C10H6Cl2AuI4N2 (P-1)
functional: HSE06+D3(BJ)
unit cell volume (Z = 1): 433.8 Å³

CaH4Se2Br2 (C2/m)
functional: PBEsol
volume of the unit cell: 394.0 Å³
number of atoms in the cell: 18
volume per atom: 21.89 Å³

NaBrF2 (R-3m)
functional: r2SCAN
conventional cell volume (hexagonal axes): 214.7 Å³
number of atoms in the cell: 12
volume per atom: 17.89 Å³

MoPt2Si3 (Pmc21)
functional: PET-OMat-S (machine-learned potential)
volume of the unit cell: 179.9 Å³
number of atoms in the cell: 12

Y2Ni3RuAs4 (P-4m2)
functional: r2SCAN
cell volume (10 atoms): 162.5 Å³

Pt2PdGe4 (R-3m)
functional: PET-MAD-S 1.6 (machine-learned potential)
volume of the conventional unit cell (hexagonal axes): 369.1 Å³
number of atoms in the cell: 21

BaCuO2 (Cmmm)
functional: r2SCAN+rVV10
cell volume V: 240.8 Å³
number of atoms in the cell: 16

C3H5NO2 (P-1)
functional: r2SCAN+D3(BJ)
unit cell volume (22 atoms): 180.2 Å³
volume per atom: 8.189 Å³